* BiSc₄Te₃ (P6̄m2): r2SCAN+rVV10 magnetic moment per formula unit 0.00 μB
* CoPtGa₂Te₆ (R3): r2SCAN+rVV10 (remark: the magnetic order is undecided) magnetic moment per formula unit 0.14 μB
* GeAs2Te4 (C2/m): vdW-DF3-opt2 magnetic moment per formula unit 0.00 μB
* Cs₂AlH₅ (I4mm): r2SCAN magnetic moment per formula unit 0.00 μB